According to PET-OMat-S (machine-learned potential), BeCN2 (space group I-42d) has a conventional cell volume of 307.8 Å³ and a number of formula units Z of 8.
According to PBE+D3(BJ), PtS4Ti (space group P2/m) has a conventional cell volume of 109.0 Å³, a number of atoms in the cell of 6 and a volume per atom of 18.17 Å³.
At the r²SCAN+SOC level, Au2SbSr2 (space group P4/mbm) shows a conventional cell volume (10 atoms) of 275.3 Å³ and a volume per atom of 27.53 Å³.
According to Stillinger-Weber (force field), CdHgSTe (space group R3m) has a conventional cell volume (hexagonal axes) of 349.4 Å³, a number of atoms in the cell of 12 and a volume per atom of 29.11 Å³.
According to PBEsol, PbZn4S3Se2 (space group C2/m) has a conventional cell volume (20 atoms) of 382.3 Å³ and a volume per atom of 19.11 Å³.
At the HSE06 level, CdSc2ZrO (space group P4/mmm) shows a conventional cell volume (Z = 1) of 87.36 Å³.
According to PET-OMAD-S (machine-learned potential), As2Pd2Sr (space group P4/nmm) has a conventional cell volume (Z = 2) of 195.5 Å³.
At the MACE-MPA-0 (machine-learned potential) level, Hf2KO6Ti (space group Fm-3m) shows a conventional cell volume (40 atoms) of 552.7 Å³ and a volume per atom of 13.82 Å³.
At the PBEsol level, CaOsN3 (space group Cmcm) shows a conventional cell volume of 267.7 Å³ and a number of formula units Z of 4.
According to CHGNet 0.3.0 (machine-learned potential), BBrMg2N2 (space group C2/c) has a conventional cell volume of 379.2 Å³ and a number of atoms in the cell of 24.
At the PBE level, zinc-blende silver iodide shows a conventional cell volume of 291.1 Å³ and a number of atoms in the cell of 8.
At the PBEsol level, CSb2Ti6 (space group Fm-3m) shows a conventional cell volume of 565.9 Å³, a number of formula units Z of 4 and a volume per atom of 15.72 Å³.
At the r2SCAN level, AlGaNP (space group P3m1) shows a conventional cell volume (Z = 1) of 61.21 Å³.
At the WC level, As3Cd2PPbSn (space group P1) shows a conventional cell volume of 227.1 Å³ and a number of formula units Z of 1.
According to optB86b-vdW, AsS2 (space group C2/m) has a conventional cell volume (Z = 8) of 510.7 Å³.
At the PBEsol level, La5S2Se5 (space group C2/m) shows a conventional cell volume of 673.4 Å³ and a number of atoms in the cell of 24.
According to rigid-ion Morse (force field), anatase-type tin dioxide has a conventional cell volume of 158.7 Å³, a number of formula units Z of 4 and a volume per atom of 13.23 Å³.
According to PBEsol, CoEuMnP2 (space group I-4m2) has a conventional cell volume (10 atoms) of 144.9 Å³.
According to r2SCAN, BC2Y2 (space group I4/mmm) has a conventional cell volume (10 atoms) of 144.6 Å³ and a volume per atom of 14.46 Å³.
According to PBEsol, Ca3La2 (space group R-3m) has a conventional cell volume (hexagonal axes) of 569.1 Å³, a number of formula units Z of 3 and a volume per atom of 37.94 Å³.
At the r2SCAN level, lithium vanadium disulfide (space group C2/m) shows a conventional cell volume of 252.3 Å³, a number of formula units Z of 4 and a volume per atom of 15.77 Å³.
According to rev-vdW-DF2, Ga3InN3Sb (space group P3m1) has a conventional cell volume of 127.7 Å³ and a number of atoms in the cell of 8.
At the r²SCAN+D4 level, O6TeW (space group R-3) shows a conventional cell volume (hexagonal axes, Z = 3) of 287.3 Å³.
According to r2SCAN, AlBiK (space group P2_1/m) has a conventional cell volume of 2460 Å³ and a number of atoms in the cell of 72.